Crystal & Space group & Method & Remark & Result \\
\hline
YZrZn2 & P4/mmm & DFT (r2SCAN) & - & ρ 6.35 g/cm³ \\
non-crystalline Te$_{58}$Ge$_{27}$In$_{15}$ & - & r2SCAN+rVV10 & a learned potential made the glass & mass density 5.597 g/cm³; Young modulus 25.7 GPa; average coordination number 3.03; mean bond length ⟨d⟩ 2.778 Å; formation energy relative to the pure elements -0.0876 eV/atom \\
Fe4Co & I4/m & DFT (r2SCAN) & - & ρ 8.12 g/cm³; decomposition energy (negative if stable) -1 meV per atom; cohesive energy (E$_{coh}$) 4.78 eV/atom; total DOS at the Fermi energy 0.46 per eV per atom \\
Sn$_{3}$Ge$_{3}$Si$_{5}$C & Cm & DFT (r2SCAN) & - & ρ 4.526 g/cm³; mean NN distance 2.308 Å; a 14.80 Å; cell parameter along the b axis 3.945 Å; unit cell dimension c 9.510 Å; cell angle beta (conventional cell) 106.3 ° \\
Mg2Sn3O8 & P63mc & r2SCAN+U & - & ρ 5.61 g/cm³; decomposition energy (negative if stable) 67 meV per atom \\
Nb$_{2}$Zn & I4/mmm & DFT (r2SCAN) & - & ρ 8.319 g/cm³; mean NN distance 2.754 Å; a 3.431 Å; unit cell dimension c 8.520 Å; average of the 10 shortest interatomic distances from the Zn site 2.807 Å \\
B33 HfNi & - & DFT (r2SCAN) & - & ρ 12.39 g/cm³; decomposition energy (negative if stable) -76 meV per atom; cohesive energy (E$_{coh}$) 6.04 eV/atom; total DOS at the Fermi energy 0.55 per eV per atom \\
CaMn$_{2}$Al$_{10}$ & Fmmm & DFT (r2SCAN) & - & ρ 3.25 g/cm³; decomposition energy (negative if stable) 42 meV per atom; cohesive energy (E$_{coh}$) 3.60 eV/atom; total DOS at the Fermi energy 0.39 per eV per atom \\
Tl$_{3}$Te$_{4}$ & I$\bar{4}$3d & r2SCAN+rVV10 & - & ρ 8.42 g/cm³; decomposition energy (negative if stable) 186 meV per atom; cohesive energy (E$_{coh}$) 2.49 eV/atom; total DOS at the Fermi energy 0.32 per eV per atom \\
Ba$_{2}$MnSbSe$_{5}$ & Cmc2$_{1}$ & r2SCAN+rVV10 & - & ρ 5.38 g/cm³ \\
In3WO6 & Cm & DFT (r2SCAN) & - & ρ 6.36 g/cm³; decomposition energy (negative if stable) 47 meV per atom; cohesive energy (E$_{coh}$) 5.04 eV/atom; total DOS at the Fermi energy 0.08 per eV per atom \\
Ni3Sn & Pmmn & DFT (r2SCAN) & - & ρ 9.76 g/cm³; decomposition energy (negative if stable) 14 meV per atom; cohesive energy (E$_{coh}$) 4.43 eV/atom; total DOS at the Fermi energy 0.57 per eV per atom \\
Cd$_{3}$Sn$_{3}$Se$_{4}$Te$_{2}$ & C2/m & DFT (r2SCAN) & - & ρ 6.532 g/cm³; mean NN distance 2.922 Å; a 13.23 Å; cell parameter along the b axis 6.030 Å; unit cell dimension c 8.440 Å; cell angle beta (conventional cell) 107.3 ° \\
non-crystalline Se$_{70.5}$Sb$_{12}$S$_{10.5}$Si$_{7}$ & - & a learned potential & the network and its density may be an artifact of the potential & mass density 4.053 g/cm³; atomic number density 32.285 atoms/nm³ \\
CsFeSiO$_{4}$ & P6$_{3}$ & DFT (r2SCAN) & - & ρ 3.88 g/cm³; decomposition energy (negative if stable) 13 meV per atom; cohesive energy (E$_{coh}$) 5.43 eV/atom \\
CuFeO$_{3}$ & Pnma & r2SCAN+U & - & ρ 4.88 g/cm³; decomposition energy (negative if stable) 175 meV per atom \\